DFT results

Compound, Symmetry, experimental value, Theory, Result
CsF3Ra, R3c, -, DFT-r2SCAN, ρ 5.22 g cm⁻³; decomposition energy ΔEd (compound minus competing phases) 71 meV/atom; cohesive energy per atom 4.47 eV atom⁻¹
CsS3Ta, Cmc2_1, -, r2SCAN+rVV10, ρ 4.94 g cm⁻³; decomposition energy ΔEd (compound minus competing phases) -41 meV/atom; cohesive energy per atom 5.04 eV atom⁻¹
Cu2NaSi, R-3m, -, DFT-PBE, ρ 3.89 g cm⁻³; decomposition energy ΔEd (compound minus competing phases) 0 meV/atom; cohesive energy per atom 3.22 eV atom⁻¹; DOS at EF 0.33 per eV per atom
AlGeTe3, P-1, -, r2SCAN+D4, ρ 4.84 g cm⁻³; decomposition energy ΔEd (compound minus competing phases) 96 meV/atom
Sc2TeO6, P-31m, -, DFT-r2SCAN, ρ 5.12 g cm⁻³; decomposition energy ΔEd (compound minus competing phases) 139 meV/atom; cohesive energy per atom 5.60 eV atom⁻¹
I3Sb, R3c, "I3Sb (R-3): cohesive energy 1.73 eV per atom (heats of formation); I3Sb (trigonal (red), AsI3 type, R-3): density 4.93 g/cm³ (powder, 298 K, X-ray density)", r2SCAN+rVV10, ρ 4.93 g cm⁻³; cohesive energy per atom 2.10 eV atom⁻¹
Lu2Mg3Pd5, R-3m, -, DFT-r2SCAN, ρ 8.97 g cm⁻³; decomposition energy ΔEd (compound minus competing phases) 8 meV/atom; cohesive energy per atom 4.23 eV atom⁻¹; DOS at EF 0.45 per eV per atom
Zr2Al3, Fdd2, density 4.7 g/cm³ (X-ray density), DFT-r2SCAN, ρ 4.70 g cm⁻³; decomposition energy ΔEd (compound minus competing phases) 8 meV/atom; cohesive energy per atom 5.00 eV atom⁻¹; DOS at EF 0.49 per eV per atom
Hg5Y3, P-62m, -, r2SCAN+rVV10, ρ 10.75 g cm⁻³; decomposition energy ΔEd (compound minus competing phases) 45 meV/atom; cohesive energy per atom 2.60 eV atom⁻¹; DOS at EF 0.62 per eV per atom
Ga5RhSc, P4/mmm, -, DFT-r2SCAN, ρ 7.01 g cm⁻³; decomposition energy ΔEd (compound minus competing phases) -13 meV/atom; cohesive energy per atom 3.96 eV atom⁻¹; DOS at EF 0.26 per eV per atom
BF7KSb, R3m, -, r2SCAN+rVV10, ρ 3.09 g cm⁻³; decomposition energy ΔEd (compound minus competing phases) 117 meV/atom; cohesive energy per atom 4.48 eV atom⁻¹
B2KO6Sb, R-3, -, DFT-r2SCAN, ρ 3.68 g cm⁻³; decomposition energy ΔEd (compound minus competing phases) -9 meV/atom; cohesive energy per atom 5.50 eV atom⁻¹
CuF4Pb, R-3, -, DFT-PBE, ρ 5.48 g cm⁻³; decomposition energy ΔEd (compound minus competing phases) 42 meV/atom; cohesive energy per atom 3.75 eV atom⁻¹
CN2Sn, R-3m, -, DFT-r2SCAN, ρ 4.06 g cm⁻³; decomposition energy ΔEd (compound minus competing phases) 259 meV/atom; cohesive energy per atom 4.86 eV atom⁻¹
ordered Mg0.5Zn0.5Au, Fm-3m, -, DFT-PBE, ρ 11.81 g cm⁻³; decomposition energy ΔEd (compound minus competing phases) -10 meV/atom; cohesive energy per atom 2.60 eV atom⁻¹; DOS at EF 0.26 per eV per atom
SiCH6Br2, P-1, -, r2SCAN+D4, ρ 2.24 g cm⁻³
Al3Te5Tl, Cm, -, r2SCAN+rVV10, ρ 4.99 g cm⁻³; decomposition energy ΔEd (compound minus competing phases) 50 meV/atom; cohesive energy per atom 3.39 eV atom⁻¹
Be, Pm-3n, Be (P63/mmc): density 1.84 g/cm³ (fibre), DFT-r2SCAN, ρ 1.86 g cm⁻³; decomposition energy ΔEd (compound minus competing phases) 109 meV/atom; DOS at EF 0.11 per eV per atom
CrH6LiV2, C2/m, -, DFT-r2SCAN, ρ 3.78 g cm⁻³; cohesive energy per atom 3.02 eV atom⁻¹; DOS at EF 0.139 per eV per atom
HfNi2Sb, P6_3/mmc, -, DFT-r2SCAN, ρ 11.15 g cm⁻³; cohesive energy per atom 5.09 eV atom⁻¹; DOS at EF 0.66 per eV per atom
K2NiF4-type Ba2O4Zr, -, -, DFT-PBE, ρ 5.93 g cm⁻³; decomposition energy ΔEd (compound minus competing phases) -10 meV/atom; cohesive energy per atom 6.30 eV atom⁻¹
AgAu3Ge4Np2, P-4m2, -, DFT-r2SCAN, ρ 12.03 g cm⁻³; cohesive energy per atom 4.14 eV atom⁻¹; DOS at EF 0.24 per eV per atom
Ca4NiO5, C2/m, -, r2SCAN+U, ρ 3.89 g cm⁻³; decomposition energy ΔEd (compound minus competing phases) 58 meV/atom
rutile-type IrO2, -, "density 11.7 g/cm³ (tetragonal, 298 K)", r2SCANh, ρ 11.75 g cm⁻³